- HoZn3 in Pnma: DFT-r2SCAN (remark: 4f moments left out) net moment per formula unit 0.00 μB
- AgCd6Mg24O32Tl in Cm: r2SCANh net moment per formula unit 0.00 μB
- As3Y4 in R-3m: r2SCAN+D4 net moment per formula unit 0.00 μB
- cubic perovskite FeO3Sr in Pm-3m: DFT-PBE net moment per formula unit 3.54 μB
- AgCuMnTe2 in Cc: DFT-r2SCAN net moment per formula unit 0.00 μB
- FeGa2Mn in P4/mmm: DFT-r2SCAN net moment per formula unit 0.00 μB
- BiGdPd in F-43m: DFT-PBE net moment per formula unit 0.00 μB
- CrGeO6Sr2 in P4/mmm: r2SCAN+U net moment per formula unit 0.00 μB
- As2BaO6 in P-31m: DFT-r2SCAN net moment per formula unit 0.00 μB
- CoPW in P-62m: DFT-PBE net moment per formula unit 0.00 μB
- Mo3Si2Ti3 in R32: DFT-PBE net moment per formula unit 0.00 μB
- LaPt3S4 in Pm-3n: DFT-r2SCAN net moment per formula unit 0.00 μB
- Bi3Ca4 in I-43d: DFT-r2SCAN net moment per formula unit 0.00 μB
- GaInMgSe4 in I-4: r2SCAN+rVV10 net moment per formula unit 0.00 μB
- Ge4MnSe5 in Immm: DFT-r2SCAN (remark: another spin order may be lower) net moment per formula unit 5.0 μB
- spinel O4V3: DFT-PBE (remark: not the ground state) net moment per formula unit 2.11 μB
- BSe3Tl3 in P21/m: r2SCANh net moment per formula unit 0.00 μB
- OsBr4 in Cmmm: DFT-r2SCAN net moment per formula unit 0.00 μB
- InLi5O4 in Pmmn: DFT-r2SCAN net moment per formula unit 0.00 μB
- HfS5SeZr in Pm: rev-vdW-DF2 net moment per formula unit 0.00 μB
- Br5IMg3 in P31m: r2SCAN+rVV10 net moment per formula unit 0.00 μB
- Cu3VS4 in P-43m: DFT-HSE06 net moment per formula unit 0.00 μB
- AuLaSb2 in P4/nmm: rev-vdW-DF2 net moment per formula unit 0.00 μB
- Zr7W16SbO64 in R3: DFT-r2SCAN net moment per formula unit 0.00 μB